Computed values

When F replacing S (F_S) in CuInSiS₄ (I-4) (under the most favorable growth conditions for the defect) is calculated with r2SCAN with HSE06 band edges, the formation energy (E_F = E_g/2) is 1.18 eV.

We ran r2SCAN with HSE06 band edges on Br on Te's site in arsenopyrite-type RuSbTe (P21/c) (in the growth that favours it most) and found that its formation energy (E_F = E_g/2) is 1.31 eV.